Computed values

formula  symmetry  case  functional  result
Ni₂GeS₄  Fd3̄m  -  PBEsol+DMFT  maximum dynamically screened moment of a d shell in the paramagnetic state 0.544 μ_B; maximum instantaneous local moment of a d shell 1.174 μ_B; quasiparticle mass enhancement 2.002
MnFeTe₄  C2/m  -  r2SCAN+rVV10  nearest-neighbour Fe–Te distance 2.65 Å; nearest-neighbour Mn–Te distance 2.70 Å
Ca₂Cu₉Zn₃  C222  neutral vacancy on the Ca sublattice (V_Ca), Ca-rich  r2SCAN meta-GGA  formation enthalpy 2.20 eV
ZrTi₅Pd₆  Cmmm  -  r2SCAN meta-GGA  minimum Ti–Ti interatomic distance 2.72 Å; nearest-neighbour Ti–Pd distance 2.75 Å; nearest-neighbour Zr–Pd distance 2.84 Å